Computed values

r2SCAN + spin-orbit coupling gives TiCrB$_{4}$ (No. 71) an orbital moment μ$_{L}$ of Ti for spins parallel to the c axis of -0.006 μB.